Computed values

## CrB-type strontium monogermanide, (010) facet
GGA-PBE results
specific surface energy: 0.37 J/m^2

## wurtzite indium arsenide, (10-10) facet, 11.2 Å slab
r²SCAN results
specific surface energy: 0.50 J/m^2
experimental value: InAs (F-43m): surface energy 0.43 J/m² (single crystal, (110) face, indentation)

## monoclinic ZrO2 [P21/c], (010) surface, 10.5 Å film
rigid-ion Morse (force field) results
specific surface energy: 3.87 J/m^2
experimental value: ZrO2 (monoclinic, P21/c): mean surface energy 3.4 J/m² (surface enthalpy, anhydrous surface, averaged over facets, calorimetry on nanoparticles)

## tetragonal TlCl2 [I41/a], (112) facet
r2SCAN+rVV10 results
specific surface energy: 0.18 J/m^2

## tetragonal MgCl2 (magnesium chloride) [P42/nmc], (001) facet
r2SCAN+rVV10 results
specific surface energy: 0.10 J/m^2

## Mg2TiTa3O12 [Cmm2], (100) surface
r²SCAN results
specific surface energy: 0.85 J/m^2

## tetragonal ZnMo2S7 [P-421m], (001) facet
r2SCAN+rVV10 results
specific surface energy: 0.11 J/m^2

## tetragonal Ti5CuSb2 [I4/mcm], (110) facet
r²SCAN results
specific surface energy: 1.62 J/m^2

## monoclinic Rb2Zn3O4 [C2/c], (40-1) facet
r2SCAN+rVV10 results
specific surface energy: 0.77 J/m^2

## LaAsTe [Pnma], (010) surface, 8.3 Å film
GGA-PBEsol results
specific surface energy: 0.90 J/m^2

## monoclinic CsNaPd4As4 [C2/m], (001) facet, terminated at a different atomic plane
r²SCAN results
specific surface energy: 0.40 J/m^2

## tetragonal Li4BaN2 [I41/amd], (110) facet, 6.8 Å slab
PET-OMat-S (machine-learned potential) results
specific surface energy: 1.06 J/m^2

## rhombohedral HgInAlO4 [R3m], (11-20) facet, 8.4 Å slab
MACE-MPA-0 (machine-learned potential) results
specific surface energy: 0.60 J/m^2

## trigonal Ni2Ga3 [P-3m1], (11-20) facet, nonmagnetic calculation
r²SCAN results
specific surface energy: 1.41 J/m^2

## orthorhombic ZrNiSi2 [Pmn21], (010) facet, 17.2 Å slab
GGA-PBEsol results
remark: doubtful: it includes the strain energy of another functional's geometry
specific surface energy: 2.26 J/m^2

## tetragonal SrPtGe3 [I4mm], (100) facet
r2SCAN+rVV10 results
specific surface energy: 0.97 J/m^2

## tetragonal TaZrN [P4/nmm], (100) facet, 6.2 Å slab
GGA-PBEsol results
specific surface energy: 2.37 J/m^2

## Yb3GeO [Pnma], (101) surface
r2SCAN+rVV10 results
specific surface energy: 1.29 J/m^2

## Ta2O5 [Cmmm], (110) surface, 14.9 Å film
GGA-PBE results
specific surface energy: 0.59 J/m^2

## YZrRe4 [P-3m1], (0001) surface, another cut
GGA-PBE results
specific surface energy: 2.18 J/m^2

## As [Pm-3m], (211) surface
r²SCAN results
remark: perhaps lowered by a distortion
specific surface energy: 0.25 J/m^2

## tetragonal Ta2Os [P4/nmm], (001) facet
r²SCAN results
specific surface energy: 2.42 J/m^2

## perovskite-type YRh3B [Pm-3m], (100) surface
r²SCAN results
specific surface energy: 2.20 J/m^2

## NiFe [P-6m2], (11-20) surface, 7.4 Å film
GGA-PBEsol results
specific surface energy: 2.63 J/m^2